Calculated properties

Task: estimate the r2SCAN+U result for SrMn(PO4)2 (space group C2/m).
Answer: average Bader volume per Sr atom 17.5 Å3, average Bader volume per Mn atom 6.5 Å3, average Bader volume per P atom 2.8 Å3 and average Bader volume per O atom 14.6 Å3

Task: estimate the r2SCAN+rVV10 result for Cr2IrTe6 (space group C2/m).
Answer: average Bader volume per Cr atom 12.1 Å3, average Bader volume per Ir atom 20.1 Å3 and average Bader volume per Te atom 31.0 Å3

Q: What does r2SCAN give for AcMgZn2In (space group I-4m2)?
A: The average Bader volume per Ac atom is 28.2 Å3, the average Bader volume per Mg atom is 8.3 Å3, the average Bader volume per Zn atom is 25.9 Å3 and the average Bader volume per In atom is 30.3 Å3.

Task: estimate the r2SCAN result for InGa (space group Pmmm).
Answer: average Bader volume per In atom 23.2 Å3 and average Bader volume per Ga atom 21.1 Å3

Q: What does r2SCAN+rVV10 give for CaY2Se4 (space group Imma)?
A: The average Bader volume per Ca atom is 13.8 Å3, the average Bader volume per Y atom is 15.0 Å3 and the average Bader volume per Se atom is 37.7 Å3.

Q: What does r2SCAN+rVV10 give for Fr2SnPoS2 (space group C2/m)?
A: The average Bader volume per Fr atom is 45.4 Å3, the average Bader volume per Sn atom is 22.3 Å3, the average Bader volume per Po atom is 56.2 Å3 and the average Bader volume per S atom is 38.3 Å3.

Q: What does r2SCAN+U+rVV10 give for CsZnVCl6 (space group C2)?
A: The average Bader volume per Cs atom is 38.6 Å3, the average Bader volume per Zn atom is 10.2 Å3, the average Bader volume per V atom is 9.3 Å3 and the average Bader volume per Cl atom is 30.0 Å3.

Q: What does r2SCAN+rVV10 give for SrIn2Cl8 (space group P2/c)?
A: The average Bader volume per Sr atom is 18.5 Å3, the average Bader volume per In atom is 16.6 Å3 and the average Bader volume per Cl atom is 32.7 Å3.

Task: estimate the r2SCAN result for CsThMo2O8Cl (space group P21/c).
Answer: average Bader volume per Cs atom 38.4 Å3, average Bader volume per Th atom 17.4 Å3, average Bader volume per Mo atom 10.9 Å3, average Bader volume per O atom 16.9 Å3 and average Bader volume per Cl atom 33.9 Å3

Q: What does r2SCAN give for IrPdSi (space group Pnma)?
A: The average Bader volume per Ir atom is 19.0 Å3, the average Bader volume per Pd atom is 15.3 Å3 and the average Bader volume per Si atom is 8.1 Å3.

Task: estimate the r2SCAN result for B11 ZrAg (space group P4/nmm).
Answer: average Bader volume per Zr atom 19.0 Å3 and average Bader volume per Ag atom 21.0 Å3

Q: What does r2SCAN+rVV10 give for 1T-TiTe2 (space group P-3m1)?
A: The average Bader volume per Ti atom is 10.9 Å3 and the average Bader volume per Te atom is 35.5 Å3.

Q: What does r2SCAN give for Na2CdSi2O6 (space group Pmn21)?
A: The average Bader volume per Na atom is 8.3 Å3, the average Bader volume per Cd atom is 14.8 Å3, the average Bader volume per Si atom is 2.8 Å3 and the average Bader volume per O atom is 16.4 Å3.

Q: What does r2SCAN+rVV10 give for La8SiP3Cl4 (space group R-3m)?
A: The average Bader volume per La atom is 24.3 Å3, the average Bader volume per Si atom is 33.8 Å3, the average Bader volume per P atom is 31.2 Å3 and the average Bader volume per Cl atom is 27.7 Å3.

Task: estimate the r2SCAN result for TiSb2 (space group Pnma).
Answer: average Bader volume per Ti atom 11.8 Å3 and average Bader volume per Sb atom 27.0 Å3

Q: What does r2SCAN+rVV10 give for Fr2NbBr4Cl2 (space group I4/mmm)?
A: The average Bader volume per Fr atom is 40.6 Å3, the average Bader volume per Nb atom is 12.9 Å3, the average Bader volume per Br atom is 37.0 Å3 and the average Bader volume per Cl atom is 31.9 Å3.

Q: What does r2SCAN give for La2Pt4AuGe3 (space group P-4m2)?
A: The average Bader volume per La atom is 21.0 Å3, the average Bader volume per Pt atom is 22.6 Å3, the average Bader volume per Au atom is 20.3 Å3 and the average Bader volume per Ge atom is 15.6 Å3.

Task: estimate the r2SCAN result for Sc2PtCuAl4 (space group Amm2).
Answer: average Bader volume per Sc atom 11.7 Å3, average Bader volume per Pt atom 35.3 Å3, average Bader volume per Cu atom 25.4 Å3 and average Bader volume per Al atom 12.5 Å3

Q: What does r2SCAN+rVV10 give for Sc5Bi4Te (space group I4/m)?
A: The average Bader volume per Sc atom is 12.7 Å3, the average Bader volume per Bi atom is 40.5 Å3 and the average Bader volume per Te atom is 38.9 Å3.

Q: What does r2SCAN+U+rVV10 give for Pb3MnBr6Cl2 (space group C2/m)?
A: The average Bader volume per Pb atom is 25.1 Å3, the average Bader volume per Mn atom is 12.5 Å3, the average Bader volume per Br atom is 38.1 Å3 and the average Bader volume per Cl atom is 34.6 Å3.

Q: What does r2SCAN give for ErCuAs2 (space group P4/nmm)?
A: The average Bader volume per Er atom is 15.2 Å3, the average Bader volume per Cu atom is 12.8 Å3 and the average Bader volume per As atom is 22.5 Å3.

Task: estimate the r2SCAN+rVV10 result for Cs2RuO3 (space group P-62c).
Answer: average Bader volume per Cs atom 38.2 Å3, average Bader volume per Ru atom 25.0 Å3 and average Bader volume per O atom 19.5 Å3

Q: What does r2SCAN give for CaFeAuP (space group P4/nmm)?
A: The average Bader volume per Ca atom is 13.5 Å3, the average Bader volume per Fe atom is 11.9 Å3, the average Bader volume per Au atom is 25.3 Å3 and the average Bader volume per P atom is 24.2 Å3.

Q: What does r2SCAN+rVV10 give for Ba2C2At (space group C2/c)?
A: The average Bader volume per Ba atom is 29.5 Å3, the average Bader volume per C atom is 19.9 Å3 and the average Bader volume per At atom is 55.3 Å3.